* rock salt hafnium(III) nitride (Fm-3m, No. 225): DFT-r2SCAN unit cell volume 91.79 Å³, number of atoms in the cell 8, volume per atom 11.47 Å³
* Rb2PaAt6 (Fm-3m): r2SCAN+rVV10 unit cell volume 1763 Å³, number of atoms in the cell 36
* Hf$_{2}$ZrNiPt$_{2}$Al$_{3}$ (Amm2, No. 38): DFT-r2SCAN unit cell volume (18 atoms) 303.8 Å³
* MoZrCN (P4/mmm, No. 123): PET-OMAD-S (machine-learned potential) unit cell volume 44.08 Å³, number of formula units Z 1
* RuSn$_{2}$ (I4/mcm, No. 140): DFT-r2SCAN unit cell volume (Z = 4) 235.5 Å³
* phosphorus(III) oxide (P$_{2}$O$_{3}$) (Fd-3m, No. 227): r2SCAN+D3(BJ) unit cell volume (80 atoms) 1316 Å³
* Mn$_{3}$FeSn$_{2}$F$_{12}$ (C2, No. 5): DFT-PBEsol unit cell volume 530.7 Å³, number of atoms in the cell 36
* η-AuSn$_{4}$ (Ccce, No. 68): PET-MAD-S 1.6 (machine-learned potential) unit cell volume 511.7 Å³, number of formula units Z 4